r²SCAN+rVV10 with HSE06 band edges run on cubic CuI(110)/tetragonal CuInS2(101) heterojunction (remark: this method missed its lab check) finished: valence offset (film less substrate) = 0.38 eV, conduction offset (film less substrate) = 1.75 eV; vs expt.: the interface of CuI with CuInS2: valence band offset 0.1 eV (in size, core-level XPS)
r²SCAN+rVV10 with HSE06 band edges run on cubic BaO(100)/rhombohedral Ba3W2O9(01-12) heterojunction finished: valence offset (film less substrate) = 2.17 eV, conduction offset (film less substrate) = 0.471 eV
r²SCAN+rVV10 with HSE06 band edges run on cubic KCl(100)/orthorhombic Cu2ZnSiS4(010) heterojunction finished: valence offset (film less substrate) = -2.20 eV, conduction offset (film less substrate) = 1.69 eV
r²SCAN+rVV10 with HSE06 band edges run on cubic AlAs(110)/cubic BaSnO3(100) heterojunction, lattice match 2 finished: valence offset (film less substrate) = 2.58 eV, conduction offset (film less substrate) = 1.98 eV